When K$_{2}$ZnPo$_{2}$ [#72] is calculated with r2SCAN+rVV10 shifted to the HSE06 gap, the a-axis refractive index at 589 nm is 2.74, the refractive index n$_{b}$ at 589 nm is 2.80 and the refractive index for 589 nm light polarised parallel to the c-axis is 2.92.
When K$_{2}$Hg$_{3}$Si$_{2}$S$_{8}$ [#5] is calculated with r2SCAN+rVV10 shifted to the HSE06 gap, the refractive index n$_{b}$ at 589 nm is 2.21, the n(589 nm) at 38° from the a axis is 2.40 and the refractive index at 589 nm at 42° to the c axis is 2.51.
When AcGeIrO$_{6}$ [#163] is calculated with r2SCAN shifted to the HSE06 gap, the real part of the refractive index at 589 nm with the electric field perpendicular to c is 1.67 and the refractive index for 589 nm light polarised parallel to the c-axis is 2.51.
We ran r2SCAN+rVV10 shifted to the HSE06 gap on Rb$_{2}$LiBaBr$_{5}$ [#36] and found that its a-axis refractive index at 589 nm is 1.73, its refractive index n$_{b}$ at 589 nm is 1.73 and its refractive index for 589 nm light polarised parallel to the c-axis is 1.71.
When C$_{17}$H$_{15}$IO$_{2}$S [#2] is calculated with r2SCAN+rVV10 shifted to the HSE06 gap, the n(589 nm) at 21° from the a axis is 1.65, the RI at 589 nm (vibration direction 28° from b) is 1.97 and the refractive index at 589 nm at 24° to the c axis is 2.34.
We ran r2SCAN+rVV10 shifted to the HSE06 gap on C14H17IO3 [P-1] and found that its RI at 589 nm (vibration direction 39° from b) is 1.72, its n(589 nm) at 40° from the a axis is 1.75 and its refractive index at 589 nm at 17° to the c axis is 1.81.
We ran r2SCAN shifted to the HSE06 gap on Na$_{4}$ScNp$_{3}$S$_{8}$ [#166] and found that its real part of the refractive index at 589 nm with the electric field perpendicular to c is 3.31 and its refractive index for 589 nm light polarised parallel to the c-axis is 2.33.
We ran r2SCAN shifted to the HSE06 gap on ZnAs2 [P21/c] and found that its refractive index for 589 nm light polarised parallel to the c-axis is 3.46, its refractive index n$_{b}$ at 589 nm is 3.86 and its RI (589 nm, ⊥ bc plane) is 3.88.
We ran r2SCAN+U+rVV10 shifted to the HSE06 gap on K$_{3}$Na$_{3}$CrBr$_{8}$ [#12] and found that its refractive index at 589 nm nearly normal to the bc plane is 1.65, its refractive index n$_{b}$ at 589 nm is 1.67 and its refractive index at 589 nm at 5° to the c axis is 1.67.
We ran r2SCAN shifted to the HSE06 gap on SrBiGaO5 [C2/c] and found that its refractive index at 589 nm at 17° to the c axis is 2.07, its refractive index n$_{b}$ at 589 nm is 2.10 and its n(589 nm) at 42° from the a axis is 2.12.
When CrOF [#11] is calculated with r2SCAN+U shifted to the HSE06 gap, the n(589 nm) at 25° from the a axis is 1.88, the refractive index at 589 nm at 19° to the c axis is 1.90 and the refractive index n$_{b}$ at 589 nm is 1.92.
We ran r2SCAN shifted to the HSE06 gap on orthorhombic NbO(PO4) [Pnma] and found that its a-axis refractive index at 589 nm is 1.92, its refractive index n$_{b}$ at 589 nm is 1.99 and its refractive index for 589 nm light polarised parallel to the c-axis is 1.94.
When plumboselite (Pb$_{3}$O$_{2}$(SeO$_{3}$)) is calculated with r2SCAN+rVV10 shifted to the HSE06 gap, the a-axis refractive index at 589 nm is 2.37, the refractive index n$_{b}$ at 589 nm is 2.34 and the refractive index for 589 nm light polarised parallel to the c-axis is 2.29.
We ran r2SCAN+rVV10 shifted to the HSE06 gap on La$_{2}$AgScSe$_{5}$ [#36] and found that its a-axis refractive index at 589 nm is 3.23, its refractive index n$_{b}$ at 589 nm is 3.43 and its refractive index for 589 nm light polarised parallel to the c-axis is 3.28.
We ran r2SCAN+U shifted to the HSE06 gap on FeTaO$_{4}$ [#12] and found that its n(589 nm) at 5° from the a axis is 2.10, its refractive index n$_{b}$ at 589 nm is 2.15 and its refractive index at 589 nm for light polarized nearly perpendicular to the ab plane is 2.18.
We ran r2SCAN+rVV10 shifted to the HSE06 gap on C$_{32}$H$_{36}$AsClNO$_{4}$Rh [#1] and found that its refractive index at 589 nm at 42° to the c axis is 1.73, its n(589 nm) at 34° from the a axis is 1.82 and its RI at 589 nm (vibration direction 45° from b) is 1.84.
When (Br$_{5}$)(AsF$_{6}$) [#15] is calculated with r2SCAN+rVV10 shifted to the HSE06 gap, the refractive index at 589 nm at 45° to the c axis is 1.48, the refractive index n$_{b}$ at 589 nm is 1.99 and the n(589 nm) at 34° from the a axis is 2.18.
We ran r2SCAN+rVV10 shifted to the HSE06 gap on ZnTeI [#12] and found that its refractive index at 589 nm at 34° to the c axis is 2.49, its refractive index n$_{b}$ at 589 nm is 2.56 and its n(589 nm) at 40° from the a axis is 3.09.
When CsCrTe$_{2}$ [#160] is calculated with r2SCAN+rVV10 shifted to the HSE06 gap, the real part of the refractive index at 589 nm with the electric field perpendicular to c is 3.29 and the refractive index for 589 nm light polarised parallel to the c-axis is 3.48.
When Ba2BiNbO6 [C2/m] is calculated with r2SCAN shifted to the HSE06 gap, the refractive index n$_{b}$ at 589 nm is 2.35, the n(589 nm) at 6° from the a axis is 2.35 and the refractive index at 589 nm for light polarized nearly perpendicular to the ab plane is 2.36.
When Ba$_{2}$VSe$_{3}$F$_{2}$ [#62] is calculated with r2SCAN shifted to the HSE06 gap, the a-axis refractive index at 589 nm is 2.54, the refractive index n$_{b}$ at 589 nm is 2.53 and the refractive index for 589 nm light polarised parallel to the c-axis is 2.39.
When Cu$_{2}$MgF$_{8}$ [#14] is calculated with r2SCAN shifted to the HSE06 gap, the refractive index n$_{b}$ at 589 nm is 1.42, the n(589 nm) at 50° from the a axis is 1.80 and the refractive index at 589 nm at 31° to the c axis is 1.83.
When Ba$_{3}$Lu$_{4}$O$_{9}$ [#155] is calculated with r2SCAN shifted to the HSE06 gap, the real part of the refractive index at 589 nm with the electric field perpendicular to c is 1.98 and the refractive index for 589 nm light polarised parallel to the c-axis is 2.02.
We ran r2SCAN shifted to the HSE06 gap on InPuO$_{4}$(OH)$_{2}$ [#2] and found that its RI at 589 nm (vibration direction 57° from b) is 1.91, its n(589 nm) at 22° from the a axis is 2.30 and its refractive index at 589 nm at 55° to the c axis is 2.34.